Computed values

Cd$_{4}$SeTe$_{3}$ [Pmm2] by GGA-PBEsol => unit-cell volume 261.1 Å³, number of atoms in the cell 8
Cl$_{4}$In$_{2}$RbTl [P2/m] by SevenNet-0 (machine-learned potential) => unit cell volume 274.1 Å³, number of formula units Z 1
Ge$_{2}$STe [R-3m] by r²SCAN => cell volume V (hexagonal axes, 12 atoms) 275.3 Å³
AgCs$_{2}$F$_{6}$Sc [Fm-3m] by GGA-PBEsol => unit cell volume 710.1 Å³, number of atoms in the cell 40
ZrGeAs [P4/nmm] by GGA-PBEsol => volume of the conventional unit cell (Z = 2) 110.3 Å³
Br$_{6}$InNpRb$_{2}$ [P2$_{1}$/c] by r2SCAN+rVV10 => unit cell volume (Z = 2) 747.4 Å³
C15 HfZn2 [Fd-3m] by r²SCAN => unit cell volume (24 atoms) 386.1 Å³
bcc argon [Im-3m] by HSE06+D3 (remark: doubtful: two programs disagree under rVV10) => volume of the conventional unit cell 85.65 Å³, number of atoms in the cell 2, volume per atom 42.83 Å³
HfGe4SiN8 [R3m] by GGA-PBE => volume of the conventional unit cell (hexagonal axes, 42 atoms) 452.4 Å³
disodium peroxide (Na$_{2}$O$_{2}$) [P6$_{3}$/mmc] by r²SCAN => volume of the conventional unit cell (Z = 2) 97.60 Å³
Sc2GeN [P63/mmc] by GGA-PBEsol => conventional cell volume (Z = 2) 119.9 Å³
FeIr$_{5}$Mn$_{3}$Sc [I4$_{1}$md] by r²SCAN => unit cell volume 569.6 Å³, number of atoms in the cell 40
Cu2CdGeTe4 [I-42m] by MS0 => cell volume V (Z = 2) 448.2 Å³, volume per atom 28.01 Å³
Ga$_{3}$Mn$_{2}$ [P4/m] by MACE-MPA-0 (machine-learned potential) => unit cell volume (10 atoms) 143.0 Å³
CCr$_{2}$Mo$_{2}$N$_{3}$ [P3m1] by PET-OMat-S (machine-learned potential) => conventional cell volume 74.09 Å³, number of formula units Z 1
FeCo3 [P-3m1] by GGA-PBEsol => unit-cell volume 81.57 Å³, number of atoms in the cell 8, volume per atom 10.20 Å³
Ag$_{5}$Ge [C2/m] by r2SCAN+SOC => unit cell volume (12 atoms) 207.9 Å³
beta-rhenium(IV) chloride by r2SCAN+rVV10 => unit cell volume 474.8 Å³, number of atoms in the cell 20
HfZrW2Si2 [Fmm2] by PET-OMat-S (machine-learned potential) => volume of the conventional unit cell 392.1 Å³, number of formula units Z 4
Mg$_{6}$Ni [P-1] by r²SCAN => unit cell volume (Z = 2) 272.7 Å³
Ge$_{4}$Hf$_{3}$Ni$_{4}$ [Immm] by PET-OMat-S (machine-learned potential) => conventional cell volume (Z = 2) 329.5 Å³
CaP2 [P21/m] by LDA => unit cell volume 114.5 Å³, number of atoms in the cell 6
LaMg$_{2}$Si$_{2}$ [P4/mmm] by vdW-DF2 => unit cell volume (5 atoms) 114.7 Å³
Al$_{3}$Cu$_{7}$Pr$_{2}$ [P2/m] by r²SCAN => unit-cell volume (12 atoms) 194.0 Å³
BaCaO6Ru2 [P4/mmm, #123] by GGA-PBE => unit cell volume (10 atoms) 126.1 Å³
Ag$_{11}$Al$_{12}$CuS$_{12}$Se$_{12}$ [P1] by HSEsol => unit cell volume (Z = 1) 1057 Å³
GeO$_{6}$SiSn [P2] by rigid-ion Morse (force field) => cell volume 161.9 Å³, number of atoms in the cell 9
dicalcium stannate (Ca$_{2}$SnO$_{4}$) [Pbam] by r²SCAN => cell volume V (Z = 2) 182.3 Å³
alpha-dilithium oxide by MACE-MPA-0 (machine-learned potential) => cell volume V (12 atoms) 101.4 Å³
lithium bismuthate (LiBiO$_{3}$) [R-3c] by SevenNet-0+D3(BJ) (machine-learned potential) => cell volume V (hexagonal axes, 30 atoms) 370.0 Å³
Na$_{3}$S$_{6}$ScTm$_{2}$ [C2/m] by r²SCAN => volume of the conventional unit cell (Z = 2) 511.0 Å³
AsBi$_{2}$Cd$_{3}$Sb$_{3}$Sn$_{3}$ [Cm] by HISS => volume of the unit cell 820.8 Å³, number of formula units Z 2